First-principles data

Crystal, Symmetry, Method, Result
Sr₂ZnF₆, P2₁/c, DFT-r2SCAN, "electrons per atom (filled shells, Zn 3d) 10; band centre from the valence band top (filled shells, Zn 3d) -2.89 eV; electrons per atom (filled shells, F 2p) 5.8; band centre from the valence band top (filled shells, F 2p) -2.12 eV"
Ti₂GaSi, Amm2, DFT-r2SCAN, "electrons per atom (filled shells, Si 3p) 3.0; band centre from the Fermi level (filled shells, Si 3p) -3.39 eV"
Ti₅Zn, Cmmm, DFT-r2SCAN, "electrons per atom (filled shells, Ti 3d) 3.0; band centre from the Fermi level (filled shells, Ti 3d) -1.27 eV; electrons per atom (filled shells, Zn 3d) 9.9; band centre from the Fermi level (filled shells, Zn 3d) -7.02 eV"
Pb₃TiO₅, P2₁, DFT-r2SCAN, "electrons per atom (filled shells, O 2p) 4.9; band centre from the valence band top (filled shells, O 2p) -2.37 eV"
SrMg₃Zn₂, P6/mmm, DFT-r2SCAN, "electrons per atom (filled shells, Zn 3d) 10; band centre from the Fermi level (filled shells, Zn 3d) -7.39 eV"
CoZrSbO6, P42nm, r²SCAN+U, "electrons per atom (filled shells, Co 3d) 6.7; band centre from the valence band top (filled shells, Co 3d) -4.94 eV; electrons per atom (filled shells, Zr 4d) 1.7; band centre from the valence band top (filled shells, Zr 4d) -3.47 eV; electrons per atom (filled shells, Sb 5s) 0.7; band centre from the valence band top (filled shells, Sb 5s) -8.18 eV"
LaMgZn₂, Fm3̄m, DFT-r2SCAN, "electrons per atom (filled shells, La 5d) 3.5; band centre from the Fermi level (filled shells, La 5d) -2.02 eV; electrons per atom (filled shells, La 4f) 0.2; band centre from the Fermi level (filled shells, La 4f) -1.06 eV; electrons per atom (filled shells, Zn 3d) 9.9; band centre from the Fermi level (filled shells, Zn 3d) -7.43 eV"
Rb2BaMo2O8, R-3m, DFT-r2SCAN, "electrons per atom (filled shells, Rb 4p) 6.0; band centre from the valence band top (filled shells, Rb 4p) -7.87 eV; electrons per atom (filled shells, Ba 5p) 6.0; band centre from the valence band top (filled shells, Ba 5p) -9.86 eV; electrons per atom (filled shells, Mo 4d) 3.5; band centre from the valence band top (filled shells, Mo 4d) -3.00 eV"
Nb₂Pd₈In, C2/m, DFT-r2SCAN, "electrons per atom (filled shells, Nb 4d) 4.0; band centre from the Fermi level (filled shells, Nb 4d) -3.05 eV; electrons per atom (filled shells, Pd 4d) 9.2; band centre from the Fermi level (filled shells, Pd 4d) -3.29 eV; electrons per atom (filled shells, In 5s) 1.1; band centre from the Fermi level (filled shells, In 5s) -6.22 eV"
Sr4Ag2In, R-3m, DFT-r2SCAN, "electrons per atom (filled shells, Ag 4d) 9.9; band centre from the Fermi level (filled shells, Ag 4d) -4.70 eV; electrons per atom (filled shells, In 5s) 1.7; band centre from the Fermi level (filled shells, In 5s) -5.00 eV; electrons per atom (filled shells, In 5p) 3.4; band centre from the Fermi level (filled shells, In 5p) -0.88 eV"
MnCo₂, Fd3̄m, DFT-r2SCAN, "electrons per atom (filled shells, Mn 3d) 5.7; band centre from the Fermi level (filled shells, Mn 3d) -2.58 eV; electrons per atom (filled shells, Co 3d) 7.8; band centre from the Fermi level (filled shells, Co 3d) -2.97 eV"
Mg₂HfO₄, C2/m, DFT-r2SCAN, "electrons per atom (filled shells, Hf 5d) 1.7; band centre from the valence band top (filled shells, Hf 5d) -3.00 eV; electrons per atom (filled shells, O 2p) 5.2; band centre from the valence band top (filled shells, O 2p) -1.91 eV"